{"compound": "HgxPd1−xSe (x = 0.633)", "space_group": "F-43m, cubic", "system": "chemically disordered alloy", "method": "r²SCAN+rVV10", "remark": "The cell didn't keep the structure that is given, since its atoms moved up to 1.7 Å from their sites and it was strained by 10%, so its values are those of a distorted form", "mixing energy per atom (ΔE_mix) [meV/atom]": 29.6, "regular-solution interaction parameter [eV per shared site]": 0.255, "D_calc [g/cm3]": 8.30, "deviation from Vegard's law, (V − V_Vegard)/V_Vegard [%]": -5.7}
{"compound": "ZnTixGe1−xO3 (x = 0.25)", "space_group": "R-3, rhombohedral", "system": "chemically disordered alloy", "method": "DFT (r2SCAN)", "mixing energy per atom (ΔE_mix) [meV/atom]": 11.5, "regular-solution interaction parameter [eV per shared site]": 0.307, "D_calc [g/cm3]": 5.99, "deviation from Vegard's law, (V − V_Vegard)/V_Vegard [%]": 0.0}